Simulation summary

HSE06 run on InZn₂AgS₄ in I4̄ finished: unit cell volume = 354.6 Å³, number of atoms in the cell = 16
r²SCAN+D3(BJ)-ATM run on Ag₃CaSi₂ in Cmmm finished: unit-cell volume = 220.6 Å³, number of atoms in the cell = 12, volume per atom = 18.39 Å³
r²SCANh run on Cr2ReO5 in C2/c finished: unit cell volume (32 atoms) = 333.4 Å³, volume per atom = 10.42 Å³
r2SCAN run on CsHf12N15 in P-31m finished: volume of the conventional unit cell (Z = 1) = 420.8 Å³, volume per atom = 15.03 Å³
PBE run on Al₂Cu in Cmcm finished: unit cell volume = 175.8 Å³, number of atoms in the cell = 12, volume per atom = 14.65 Å³
SevenNet-l3i5 (machine-learned potential) run on GaPdLa in C2/m finished: unit cell volume = 269.8 Å³, number of formula units Z = 4, volume per atom = 22.48 Å³
PET-OMAD-S (machine-learned potential) run on Ga₂AgLiTe₄ in I4̄ finished: conventional cell volume (16 atoms) = 472.9 Å³
HSE06 run on Cu₂Ni₃Ir in P3̄m1 (remark: doubtful) finished: conventional cell volume = 147.4 Å³, number of atoms in the cell = 12
PBE+U run on BiCo₂NaO₄ in P4/nmm finished: volume of the unit cell = 239.5 Å³, number of atoms in the cell = 16
r2SCAN run on MgScZrTi2N5 in R3m finished: unit cell volume (hexagonal axes, 30 atoms) = 316.2 Å³
PBE run on In6PAs5 in P3m1 finished: cell volume (Z = 1) = 349.2 Å³
MACE-MPA-0 (machine-learned potential) run on HfVO4 in Pmmm finished: conventional cell volume = 139.7 Å³, number of formula units Z = 2
r2SCAN run on Cu₂Pd₅Hf in I4/mmm finished: unit cell volume = 232.5 Å³, number of atoms in the cell = 16, volume per atom = 14.53 Å³
r2SCAN run on RuSc₃C₄ in Immm finished: unit cell volume = 184.0 Å³, number of formula units Z = 2
r²SCAN+rVV10 run on MnNbTe in F-43m finished: unit-cell volume (Z = 4) = 209.2 Å³, volume per atom = 17.43 Å³
PBEsol run on Ga4P3N in P-43m finished: cell volume = 140.9 Å³, number of formula units Z = 1, volume per atom = 17.61 Å³
r2SCAN run on Ti₂LaKO₆ in Amm2 finished: volume of the conventional unit cell (Z = 2) = 238.7 Å³
r2SCAN run on Ga₃AlTe₆ in R3̄ finished: cell volume (hexagonal axes) = 834.9 Å³, number of formula units Z = 3, volume per atom = 27.83 Å³
PBE+D3(BJ) run on MgCdTe2 in P-4m2 finished: volume of the conventional unit cell = 135.4 Å³, number of formula units Z = 1
PBE run on GaSb-I finished: cell volume V (Z = 4) = 240.1 Å³
HSE06+D3(BJ) run on ZrV₂S₅Te in P3m1 finished: unit cell volume = 171.8 Å³, number of atoms in the cell = 9
PET-OMat-S+D3(BJ) (machine-learned potential) run on Na₂K₄AsP in P6̄m2 finished: cell volume = 241.6 Å³, number of atoms in the cell = 8, volume per atom = 30.20 Å³
rVV10 run on PtCo₄Fe in P6/mmm finished: unit cell volume = 73.53 Å³, number of formula units Z = 1
PBEsol run on OsSbTe in P21/c finished: volume of the unit cell (Z = 4) = 264.5 Å³
r2SCAN run on MnLiO₂ in C2 finished: cell volume = 282.2 Å³, number of atoms in the cell = 32
PBE+D3(BJ) run on ordered Sb₂S₁.₅Se₁.₅ in Pmn2₁ finished: unit cell volume (20 atoms) = 499.6 Å³
r2SCAN run on RhYTe in F4̄3m finished: conventional cell volume = 274.8 Å³, number of formula units Z = 4
PBEsol run on YGeTaO₆ in P3̄1c finished: unit cell volume = 217.5 Å³, number of atoms in the cell = 18
SOGGA11 run on GaInFe₄Y₄ in C2/m finished: cell volume V = 425.4 Å³, number of atoms in the cell = 20
AM05 run on W2MoO9 in P-3m1 finished: unit-cell volume (Z = 1) = 165.5 Å³
r²SCAN+rVV10 run on WHfO₅ in P1̄ finished: cell volume = 843.5 Å³, number of formula units Z = 10, volume per atom = 12.05 Å³
PBE run on Al₃TaTi₂ in Pmmm finished: cell volume V (Z = 1) = 98.98 Å³